When orthorhombic ordered Mg$_{0.5}$Hg$_{0.5}$Se (Pmn2$_{1}$, orthorhombic) is calculated with evGW0, the calculated band-gap energy is 1.65 eV.